DFT results

r²SCAN+rVV10 gives C12H13O9Rb in P-1 a K0 of 24 GPa.

HSE gives RhPS in #198 a volume per atom of 15 Å³/atom.

r²SCAN predicts that Nb6RhSn in #200 has an orbital-resolved DOS at EF for Nb 4d (eV⁻¹ per Nb atom) of 1.48, an orbital-resolved DOS at EF for Rh 4d (eV⁻¹ per Rh atom) of 1.26, an orbital-resolved DOS at EF for Sn 5s (eV⁻¹ per Sn atom) of 0.038 and an orbital-resolved DOS at EF for Sn 5p (eV⁻¹ per Sn atom) of 0.23.

r²SCAN+rVV10 predicts that the (1 1 0) surface plane of stannite Cu2CdSiTe4 in #121 (CdSiTe2-terminated, with Te beneath) has a work function of 4.9 eV.

r²SCAN+rVV10 predicts that Rb2HgSnBr6 in #148 has an energy above the hull (EAH) of 53 meV/atom, a cohesive energy (E_coh) of 2.69 eV atom⁻¹, a density ρ of 4.63 g cm⁻³ and a ΔEf with SOC of -1.203 eV atom⁻¹.

r²SCAN+rVV10 predicts that AuSn5Se4 in #139 has a density of states at the Fermi level with spin-orbit coupling of 0.22 per eV per atom.

r²SCAN predicts that wurtzite GeSi in P63mc has an excess energy of the non-polar reference phase over the polar crystal of 436 meV/atom.

LDA gives TiRhAs in #216 a me* of 0.58 m0.

r²SCAN predicts that SrLa5Mg6 in #71 has a C11 of 67.9 GPa, a C12 of 24.7 GPa, a C13 of -0.1 GPa, a C22 of 39.9 GPa, a C23 of 26.1 GPa and a C33 of 67.6 GPa.

HSE06 + spin-orbit coupling gives hole carriers in β-NaFeO2-type MgSiN2 a max. power factor/τ (T = 300 K) of 16 ×10¹⁰ W/(m K² s), a max. power factor/τ (T = 600 K) of 38 ×10¹⁰ W/(m K² s) and a max. power factor/τ (T = 900 K) of 51 ×10¹⁰ W/(m K² s).

r²SCAN+rVV10 gives La2YScBi4 in #10 a λ at the reflectance dip of 530 nm and a reflectivity at the dip of 41 %.

r²SCAN gives Ta6Al7 in #166 an intraband plasma frequency of 3.64 eV, a square root of the mean-square Fermi velocity of 3.52 ×10⁵ m/s, an interconnect figure of merit ρλ of 14.1 ×10⁻¹⁶ Ω m², a ħω_p,min of 3.20 eV, a plasma frequency along the direction where it is highest of 3.84 eV and a resistivity–mean free path product along the best axis of 12.9 ×10⁻¹⁶ Ω m².

HSE06 + spin-orbit coupling predicts that Al0.625Ga0.375N/GaN on AlN(0001) (remark: this method failed a lab check: barrier for holes) has a ΔEv (Al0.625Ga0.375N relative to GaN) of -0.599 eV.

HSE predicts that the (1 1 0) surface plane of TiNb2Mo3 in #123 (6.7-Å-thick slab) (remark: doubtful: it includes the strain energy of another functional's geometry) has a surface energy γ of 2.7 J/m^2.

r²SCAN shifted to the HSE06 gap gives LiNpSeS in #160 a computed offset of the absorption onset above the band gap of 0.33 eV, a photon energy at which the direct absorption coefficient reaches 10 μm⁻¹ of 1.60 eV, a direct absorption coefficient at 589 nm of 25 per μm and an ideal solar cell efficiency for a 0.5 μm thick absorber with direct absorption only of 23.2 %.

r²SCAN predicts that o-MAX ScMo2AlC2 has a DOS at the Fermi level of 0.51 per eV per atom.